First-principles data

Crystal  Symmetry  Functional  Constant-volume heat capacity at 50 K [J/(mol K)]  Constant-volume heat capacity at 100 K [J/(mol K)]  Constant-volume heat capacity at 200 K [J/(mol K)]  Constant-volume heat capacity at 298 K [J/(mol K)]  Constant-volume heat capacity at 600 K [J/(mol K)]  Constant-volume heat capacity at 1000 K [J/(mol K)]
Zn2PdF6  P-31m  r²SCAN  36.9  97.2  168.3  195.3  216.0  221.4
Nb3Si (niobium silicide)  I-4, No. 82  r²SCAN  20.4  53.2  81.2  90.4  97.2  98.8
SrTa4O11 (strontium tantalum oxide)  P6_322, No. 182  r²SCAN  48  125  238  299  366  387
tetragonal garnet calcium metagermanate (CaGeO3)  -  r²SCAN  9.5  34.5  73.0  93.0  114.5  121.0
Ba4LaRu3O12 (barium lanthanum ruthenium oxide)  C2/m, No. 12  r²SCAN  112  220  350  412  472  490
vacancy-ordered double perovskite cesium hexaiodoplatinate(IV) (Cs2PtI6)  -  r2SCAN+rVV10  149.4  197.1  216.9  220.5  223.2  224.1
Mn2HfWO8 (manganese hafnium tungsten oxide)  Cmmm, No. 65  r2SCAN+U  31  86  174  223  276  290
Ba2IrO4  I41/acd  r²SCAN  39.2  84.0  130.9  150.5  167.3  172.2
Ba5Re3O15Cl  P63cm  r²SCAN  151  271  398  468  554  581
scheelite-type HfSiO4  I41/a  r²SCAN  9.0  30.6  71.4  97.8  131.4  142.8
C7H10O5  P1, No. 1  r2SCAN+rVV10  44  77  125  180  323  420
γ-Sr2GeSe4  -  r2SCAN+rVV10  74.2  126.7  158.9  167.3  172.9  173.6
YBiO4 (yttrium bismuth oxide)  P2/c, No. 13  r²SCAN  20.4  52.2  96.6  118.8  140.4  146.4
Mg2Sn2AsP3  C2, No. 5  r2SCAN+rVV10  48.0  100.0  158.4  178.4  193.6  197.6
La3NiAlS7 (lanthanum nickel aluminum sulfide)  P6_3, No. 173  r²SCAN  73  167  247  272  292  296
Ge5Te6  R-3m  r2SCAN+rVV10  143  226  261  268  273  274
AgAlCr4Se8 (silver aluminum chromium selenide)  F-43m, No. 216  r²SCAN  90  206  298  325  343  347
Ba5OSe4  I4, No. 79  r2SCAN+rVV10  130  202  235  243  248  249
Mg6CdZnO8 (magnesium cadmium zinc oxide)  P4/mmm, No. 123  r²SCAN  21  104  248  315  374  390
Ba2CuOsO6 (barium copper osmium oxide)  I4/mmm, No. 139  r²SCAN  51  112  181  211  238  245
CuGaO2  Pna21  r²SCAN  24.0  43.2  66.8  79.6  93.6  97.2
CaMoN3  C2/m  r²SCAN  12.0  37.5  72.5  91.5  113.5  120.0
CuZnCoF6 (copper zinc cobalt fluoride)  C2/c, No. 15  r2SCAN+U  32.4  92.7  164.7  192.6  216.0  221.4
RhSnTe (rhodium tin telluride)  P2_1/c, No. 14  r²SCAN  24.3  51.9  67.8  71.4  74.1  74.4